When ZnAl2O4 spinel in Fd-3m is calculated with r2SCAN+rVV10 (remark: the highest of several), the wavenumber of the LO mode at the zone centre is 836 cm-1.
We ran RPBE on tetragonal ErPO4 (remark: the highest of several in any direction) and found that its wavenumber of the LO mode at the zone centre is 1121 cm-1.